Simulation summary

We ran PBEsol on the (100) surface of Cu8P (I4/mmm) (7.6 Å film) and found that its density of states N(E) averaged over approximately EF ± 0.2 eV is 0.241 states/eV per atom.

When LiMg3P3O11 (No. 62) is calculated with r²SCAN, the bulk modulus divided by modulus of rigidity is 1.65, the speed of sound (longitudinal) is 7.58 km/s, the vt is 4.39 km/s, the Debye velocity is 4.87 km/s, the θ_Debye is 652 K and the κ_min is 1.8 W m-1 K-1.

When SnHfS2 (No. 166) is calculated with r²SCAN, the energy width ΔE of the hyperbolic window is 0.14 eV and the average interband dielectric loss factor ε″ over the 800–2500 nm band is 12.

We ran HSE06 on a (011)-oriented surface of Sn2P2Se6 (No. 14) (Se-terminated, with Sn beneath, from the bulk band edges) and found that its CBM depth below vacuum is 3.99 eV.

We ran r²SCAN on Ga2RuTi2 (No. 127) and found that its optical absorption per unit volume of a small spherical particle in water between 400 and 700 nm is 11 μm²/μm³ and its optical absorption per unit volume of a small spherical particle in water between 700 and 1350 nm is 3.4 μm²/μm³.

We ran r²SCAN on CuRh2Y3 (No. 123) and found that its bare conduction-electron plasma energy Ep is 4.80 eV, its minimum Drude plasma frequency over polarization directions is 4.63 eV, its energy of the lowest plasmon mode is 11.57 eV, its plasmonic quality factor −ε1/ε2 at 633 nm is 0.45, its solar absorptivity of the opaque material is 40 % and its visible light transmission (VLT) through a 10 nm film is 44 %.

We ran r²SCAN+rVV10 on AgTe2S4 (No. 12) and found that its ε2 at 3 eV excluding the intraband (Drude) term is 20 and its ε2 at 5 eV excluding the intraband (Drude) term is 6.3.

When Co3CuS8 (No. 148) is calculated with r²SCAN, the N_3d(EF) of Cu in states/(eV·Cu atom) is 0.33, the N_3d(EF) of Co in states/(eV·Co atom) is 0.51 and the N_3p(EF) of S in states/(eV·S atom) is 0.20.

When ZnMgSi2P4 (No. 82) is calculated with r²SCAN, the volume per atom is 19.9 Å3/atom.

When Ta4AlS8 (No. 194) is calculated with r²SCAN, the colour parameter L* is 65, the a* value is -6, the CIELAB yellow-blue coordinate b* is -5 and the C* is 8.

We ran r²SCAN on the Al–vacancy complex (Al_Zn–V_S) in zinc blende ZnS (No. 216) and found that its metastable (3+/2+) triple donor level above the valence band is 0.57 eV, its metastable (2+/+) double donor level above the valence band is 0.52 eV, its metastable (+/0) donor level above the valence band is 2.07 eV and its metastable (0/−) acceptor level above the valence band is 1.90 eV.

We ran r²SCAN on CuRh5Fe4 (No. 123) and found that its electric field gradient Vzz at Cu is 1.29 ×10²¹ V/m², its EFG asymmetry (Cu) is 0.00, its magnitude of CQ(Cu) is 6.88 MHz and its highest zero-field quadrupole resonance frequency of the Cu nuclei is 3.44 MHz.

We ran r²SCAN on Sn2PtCs (No. 63) and found that its bare conduction-electron plasma energy Ep is 3.27 eV, its minimum Drude plasma frequency over polarization directions is 1.55 eV, its energy of the lowest plasmon mode is 9.40 eV, its solar absorptivity of the opaque material is 55 %, its visible light transmission (VLT) through a 10 nm film is 43 % and its energy width ΔE of the hyperbolic window is 0.00 eV.

When KNaMg2P2 (P4mm) is calculated with r²SCAN shifted to the HSE06 gap, the refractive index extrapolated to infinite wavelength is 2.48, the electronic contribution to the dielectric constant is 6.13, the refractive index n (λ = 589 nm) is 2.78, the Δn(λ → ∞) is 0.028, the birefringence (λ = 589 nm) is 0.084 and the direct absorption onset at α = 1 μm⁻¹ is 2.22 eV.

When PtRhLa (No. 74) is calculated with r²SCAN, the shortest Pt–Pt bond length is 2.72 Å, the shortest Rh–Pt bond length is 2.73 Å and the shortest La–Rh bond length is 3.20 Å.

We ran r²SCAN+SOC on GaInCuAgTe4 (No. 82) (remark: The undoped crystal's own electrons and holes change the coefficient by 10 μV/K or more up to 10¹⁸ per cm³ at 600 K and up to 10¹⁹ at 900 K, and the second set's often at heavier doping and lower temperature too. Those values, of which some even have their sign reversed, hang on the gap, and on giving electrons and holes the same relaxation time. r2SCAN usually makes a gap too narrow. HSE06 gives these bands a gap of 0.90 eV) and found that its intrinsic Seebeck coefficient at 300 K is -531 μV/K, its intrinsic Seebeck coefficient at 600 K is -260 μV/K and its intrinsic Seebeck coefficient at 900 K is -170 μV/K.

When Sn4S3Te (No. 38) is calculated with PET-MAD-S 1.6 (machine-learned potential) (remark: doubtful: it relaxed to a cell whose proportions differ from the given one's by over 8%), the E_form is -0.38 eV/atom.

When Ti3Bi4O12 (No. 7) is calculated with r²SCAN, the C44 is 41.8 GPa, the C55 is 58.5 GPa, the C66 is 68.4 GPa, the C15 is -12.2 GPa, the C25 is 5.8 GPa and the C35 is -1.3 GPa.

When ZnNbTi6 (No. 123) is calculated with r²SCAN, the largest sphere-integrated spin magnetic moment is 0.99 Bohr magnetons.

We ran r²SCAN on Cu4HfSc5 (No. 123) and found that its calculated band gap is 0.00 eV.

We ran r²SCAN+rVV10 on VCs2Se3 (No. 63) and found that its energy above hull (E_hull) is 22 meV atom⁻¹, its cohesive energy Ec is 3.71 eV/atom and its mass per unit volume is 4.57 g/cm^3.

When Al16Ni7Hf6 (No. 225) is calculated with r²SCAN, the E_form is -0.65 eV/atom.

We ran r²SCAN on Pb3Zr5O (No. 193) and found that its N_4d(EF) of Zr in states/(eV·Zr atom) is 0.96, its N_6s(EF) of Pb in states/(eV·Pb atom) is 0.009, its N_6p(EF) of Pb in states/(eV·Pb atom) is 0.10 and its N_2p(EF) of O in states/(eV·O atom) is 0.11.

When Bi3AgNi4Ca2 (No. 115) is calculated with HSE06, the volume per atom is 20.5 Å3/atom.

We ran r²SCAN+U on Ac2CuRuO6 (I4/m) and found that its electric field gradient Vzz at Ru is 9.03 ×10²¹ V/m², its EFG asymmetry (Ru) is 0.00, its magnitude of CQ(Ru) is 100 MHz and its highest zero-field quadrupole resonance frequency of the Ru nuclei is 30.1 MHz.

We ran r²SCAN with HSE06 band edges on an O-site vacancy (V_O) in SnTiO4 (No. 65) (site 4j at 0 0.19 0.5, in the growth that favours it most) (remark: further charges may be stable; By its imaginary polar vibration the perfect crystal would distort at 0 K, and these numbers are for the undistorted form) and found that its formation energy (EF = Eg/2) is -0.60 eV.

We ran r²SCAN shifted to the HSE06 gap on ZnAs2O4 (No. 135) and found that its refractive index extrapolated to infinite wavelength is 1.95, its electronic contribution to the dielectric constant is 3.81, its refractive index n (λ = 589 nm) is 2.00, its Δn(λ → ∞) is 0.096, its birefringence (λ = 589 nm) is 0.107 and its Abbe number is 27. Experiment gives ZnAs2O4 (leiteite, P21/c) a refractive index of 1.87 (single crystal, at 589 nm, least principal value).

We ran r²SCAN+rVV10 with HSE06 band edges on the BaI2(101)/Lu2O3(110) heterojunction and found that its VBM of the film relative to the substrate is 0.161 eV and its CBM of the film relative to the substrate is -1.66 eV.

We ran r²SCAN+rVV10 on Nb2Se2IBr (No. 44) and found that its energy above hull (E_hull) is 6 meV atom⁻¹, its cohesive energy Ec is 4.65 eV/atom, its mass per unit volume is 6.10 g/cm^3 and its formation energy per atom including spin-orbit coupling is -0.997 eV/atom.

When Al4InAs4Sb (No. 119) (on the lattice of GaAl4As4Sb) is calculated with r²SCAN, the hole effective mass (harmonic mean over directions) is 0.239 m0, the arithmetic mean of the Voigt and Reuss shear moduli is 38.51 GPa, the Young's modulus E in the Hill approximation is 99.78 GPa, the elastic stiffness coefficient c11 is 142.1 GPa and the elastic stiffness coefficient c12 is 38.80 GPa.

We ran PBE0 on Pd4ZrHf3Ge4 (No. 6) (-0.5% biaxial strain in the (001) plane) and found that its energy relative to the unstrained structure is 0.807 meV atom⁻¹ and its mean biaxial stress (tension positive) is -1.536 GPa.

When U3O8 (P-31m) (+5.4% shear strain between [1-100] and [11-20]) is calculated with r²SCAN, the net magnetic moment μ is 0.18 μB per atom.